| Formula | Space group | Theory | Result |
|---|---|---|---|
| cubic Ba3InO4Cl | P-43m | r2SCANh | volume of the conventional unit cell (Z = 1) 202.1 Å³ |
| Cu5GaAl2 | I4/mmm | PET-OMAD-S (machine-learned potential) | volume of the conventional unit cell 199.1 Å³; number of formula units Z 2 |